First-principles data

We ran DFT (PBEsol) on InFe₄BaO₇ (F-43m) (remark: not the ground state) and found that its magnetic moment is 17.00 μB per formula unit.
We ran DFT (r2SCAN) on ZnTi₆Ge (Fm-3m) and found that its magnetic moment is 0.00 μB per formula unit.
When MnCa₄ (P-3m1) is calculated with DFT (r2SCAN), the magnetic moment is 0.00 μB per formula unit.
When W₂B₃ (Pnma) is calculated with DFT (r2SCAN), the magnetic moment is 0.00 μB per formula unit.
We ran DFT (r2SCAN) on AlFe₂Y₆ (Immm) and found that its magnetic moment is 0.00 μB per formula unit.
We ran DFT (PBE) on MnSe₂ (Pa-3) (remark: other calculations of this phase find no net moment) and found that its magnetic moment is 1.04 μB per formula unit.
When ThMn2B2 (I4/mmm) is calculated with DFT (r2SCAN) (remark: the magnetic order is undecided), the magnetic moment is 3.82 μB per formula unit.
We ran DFT (r2SCAN) on Sn₂AlBa₃O₉ (P-3m1) and found that its magnetic moment is 1.00 μB per formula unit.
When Hf₂CdCaO₆ (R-3) is calculated with hybrid DFT (HSE06), the magnetic moment is 0.00 μB per formula unit.
When LaBiPdS5 (Pmmn) is calculated with r²SCAN+rVV10, the magnetic moment is 0.00 μB per formula unit.
When Ti₂K₂Si₂O (I4/mmm) is calculated with DFT (r2SCAN), the magnetic moment is 0.00 μB per formula unit.
We ran DFT (PBEsol) on TiZr₂HfS₈ (Pmm2) and found that its magnetic moment is 0.26 μB per formula unit.
We ran optB86b-vdW on NiFe₂Mn (R-3m) (remark: another spin order may be lower) and found that its magnetic moment is 8.71 μB per formula unit.
We ran r²SCAN+SOC on GaCo₂Ta (P4/mmm) (remark: another spin order may be lower) and found that its magnetic moment is 2.02 μB per formula unit.
We ran DFT (r2SCAN) on Al₂Ti₄Sb (P4/nmm) and found that its magnetic moment is 0.00 μB per formula unit.
When Cs2Cu2PuO6 (C2/m) is calculated with r²SCAN+U, the magnetic moment is 0.00 μB per formula unit.
When Li₃Mn₂Au₄ (C2/m) is calculated with DFT (PBEsol) (remark: another spin order may be lower), the magnetic moment is 8.02 μB per formula unit.
When GdLiSi₂N₄ (Pca2₁) is calculated with DFT (r2SCAN) (remark: the magnetic order is undecided), the magnetic moment is 0.00 μB per formula unit.
When SnAgYTe₃ (Imm2) is calculated with HSEsol, the magnetic moment is 0.00 μB per formula unit.
We ran DFT (r2SCAN) on Be₁₂Ir₃NbLa₂ (P6/mmm) and found that its magnetic moment is 0.00 μB per formula unit.
We ran DFT (r2SCAN) on CrMn4Cu2Al5Si6 (R-3m) (remark: the magnetic order is undecided) and found that its magnetic moment is 0.00 μB per formula unit.
We ran vdW-DF3-opt2 on Mo₅Ge₃ (P6₃/mcm) and found that its magnetic moment is 0.00 μB per formula unit.
When Cu3Mg2SbO6 (R-3c) is calculated with r²SCAN+rVV10, the magnetic moment is 0.00 μB per formula unit.
We ran vdW-DF3-opt2 on BiAgCl₆ (C2) and found that its magnetic moment is 0.00 μB per formula unit.